DFT results

hcp Ru (P = 4.5 GPa) was studied in LDA, where its lowest zone-center optical phonon frequency (negative if imaginary) equals 202.3 cm^-1, its average linear CTE at 300 K equals 5.151 10⁻⁶/K, its linear thermal expansivity normal to the c-axis at 300 K equals 4.644 10⁻⁶/K, its CTE ∥ c at 300 K equals 6.163 10⁻⁶/K, its mean Gruneisen parameter ⟨γ⟩ (300 K) equals 2.027 and its heat capacity at 300 K under constant pressure equals 23.58 J/(mol K). When Ru (P63/mmc) at ambient pressure is measured, the linear thermal expansion coefficient is 6.4 10⁻⁶/K (298 K) and the heat capacity is 23.7 J/(mol K) (273 to 373 K, mean over the range). When Ru (hcp, P63/mmc) at ambient pressure is measured, the linear thermal expansion coefficient is 6.7 10⁻⁶/K (in the basal plane, 300 K). When Ru (hexagonal, P63/mmc) at ambient pressure is measured, the linear thermal expansion coefficient is 8.6 10⁻⁶/K (along c, 298 K).
WC-type ZrS in P-6m2 was studied in PBEsol, where its lowest zone-center optical phonon frequency (negative if imaginary) equals 318.9 cm^-1, its average linear CTE at 300 K equals 6.702 10⁻⁶/K, its mean Gruneisen parameter ⟨γ⟩ (300 K) equals 1.445, its heat capacity at 300 K under constant pressure equals 44.54 J/(mol K) and its absolute entropy at 298.15 K equals 46.68 J/(mol K).